We ran r2SCAN+rVV10 with HSE06 band edges on Fm-3m KF(100)/I-42d ZnCN₂(110) and found that its ΔEv (KF relative to ZnCN₂) is -1.24 eV and its ΔEc (KF relative to ZnCN₂) is 2.23 eV. When ordered HgIn₀.₅Al₀.₅Cl₂ (Cm) is calculated with HISS, the theoretical E_gap is 1.10 eV. We ran r2SCAN+rVV10 on AlCd₂AgSe₄ (I-42m) (T = 300 K) and found that its size of cubic forces relative to harmonic forces in per cent for classical thermal motion is 23, its four-phonon percentage of the total scattering rate of heat-carrying phonons is 35 and its Wigner coherence term as a percentage of total κL is 6. When interstitial H in AgI3O8 (Pnc2) (in equilibrium with the phases into which the crystal would decompose) is calculated with r2SCAN with HSE06 band edges, the defect formation energy at mid-gap is 1.26 eV. We ran HSE06 on VPbS₃ (Cmc2₁) and found that its maximum local spin moment is 1.086 μB. We ran r²SCAN on GdCs₃F₆ (I4/m) and found that its energy above the convex hull is 9 meV/atom, its atomization energy per atom is 4.64 eV per atom and its calculated density is 4.62 g/cm³. When NaNd2RuO6 (P21/c) is calculated with r²SCAN, the single-crystal elastic constant C46 is -1.1 GPa. We ran r2SCAN+rVV10 on amorphous Ge46S40Te14 (remark: a learned potential made the glass) and found that its phonon heat capacity Cv(500 K) in the harmonic approximation is 0.378 J/g·K and its phonon heat capacity Cv(600 K) in the harmonic approximation is 0.381 J/g·K. We ran r2SCAN+D3(BJ) on BiSBr (bismuth sulfobromide) (P3m1) and found that its lowest Γ-point phonon frequency excluding acoustic modes (imaginary reported as negative) is 72.99 cm^-1. We ran PBEsol on Mn3Co2IrSi6 (C2/m) and found that its bulk modulus B0 is 247 GPa. We ran r²SCAN on Ag₅Y (F-43m) and found that its Y 4d PDOS per atom integrated over occupied states is 2.2, its yttrium 4d band centre (filled states only, Fermi level at zero) is -2.23 eV, its Ag 4d PDOS per atom integrated over occupied states is 9.8 and its silver 4d band centre (filled states only, Fermi level at zero) is -4.92 eV. When ScBa₂AsO₆ (Fm-3m) (T = 300 K) is calculated with r²SCAN, the phonon frequency below which 50% of the heat is carried is 71 cm^-1 and the phonon frequency below which 90% of the heat is carried is 207 cm^-1. We ran r2SCAN shifted to the HSE06 gap+SOC on SnHfK₂Te₄ (P2/m) and found that its photon energy at which the direct absorption coefficient reaches 10 μm⁻¹ is 1.45 eV, its absorption coefficient at 589 nm from direct transitions is 36 per μm and its maximum theoretical PV efficiency for a 0.5-micrometer-thick absorber (direct absorption only) is 4.6 %. We ran HSE06+SOC on p-type conduction in YB₄ (yttrium tetraboride) (P4/mbm) and found that its S at carrier concentration 1e+18 cm⁻³ and T = 900 K is 3 μV/K, its S at carrier concentration 1e+19 cm⁻³ and T = 900 K is 3 μV/K, its S at carrier concentration 1e+20 cm⁻³ and T = 900 K is 4 μV/K and its S at carrier concentration 1e+21 cm⁻³ and T = 900 K is 12 μV/K. When Zr2V2GeSi (P4mm) is calculated with r²SCAN, the enthalpy of formation is -0.79 eV per atom. We ran HSE06 on Cu₃YSr₂O₆ (P4/mmm) and found that its max. abs. magnetic moment per Cu atom (within atomic spheres) is 0.68 μB. When Sc4HfAl2 (R-3m) is calculated with r²SCAN, the DOS(EF) (with SOC) is 0.88 per eV per atom and the cohesive energy including spin-orbit coupling is 4.41 eV per atom. When Tl2InP2S7 (C2/m) is calculated with r2SCAN+rVV10, the electron density-of-states effective mass is 1.5 m₀, the Nc at 300 K is 4.5e+19 cm^-3, the E_CB2 − E_CB1 is 0.24 eV, the mh* is 2.5 m₀, the hole DOS effective mass is 4.9 m₀ and the 300 K effective density of valence-band states NV is 2.8e+20 cm^-3. When Ra2N2I (C2/c) is calculated with r2SCAN+rVV10, the Ra-site Vzz is -7.51 ×10²¹ V/m², the electric field gradient asymmetry η at the radium nucleus is 0.76, the N-site Vzz is -5.00 ×10²¹ V/m², the electric field gradient asymmetry η at the nitrogen nucleus is 0.38, the N quadrupolar coupling constant CQ (absolute value) is 2.47 MHz and the highest NQR transition frequency for N is 2.09 MHz. When ordered Sc₀.₂Al₀.₈N (I-4m2) (ε_[100] = -2.25%, uniaxial) is calculated with r²SCAN, the volume is 11.0 Å³/atom. When RhCu8Zn6 (R-3) is calculated with r²SCAN, the avg. Bader vol. (Rh) is 16.4 Å3, the avg. Bader vol. (Cu) is 12.7 Å3 and the avg. Bader vol. (Zn) is 12.6 Å3. When electron transport in W₂CuYBa₄O₁₂ (P4/mmm) is calculated with r2SCAN+SOC (remark: The undoped crystal's own electrons and holes change the coefficient by 10 μV/K or more up to 10¹⁹ per cm³ at 300 K, up to 10²⁰ at 600 K and up to 10²⁰ at 900 K, and the second set's often at heavier doping and lower temperature too. Those values hang on the gap, and on giving electrons and holes the same relaxation time. r2SCAN usually makes a gap too narrow. HSE06 gives these bands a gap of 1.37 eV), the S at carrier concentration 1e+18 cm⁻³ and T = 900 K is -55 μV/K, the S at carrier concentration 1e+19 cm⁻³ and T = 900 K is -58 μV/K, the S at carrier concentration 1e+20 cm⁻³ and T = 900 K is -79 μV/K and the S at carrier concentration 1e+21 cm⁻³ and T = 900 K is -56 μV/K. We ran HSE06 on MgBe2Cl6 (Fdd2) and found that its theoretical E_gap is 7.35 eV. When AlGaZnHf (Pmmm) is calculated with r²SCAN, the CIE L* is 78, the CIELAB a* (+ red, − green) is -3, the CIE 1976 b* coordinate is -2 and the metric chroma C*ab is 3.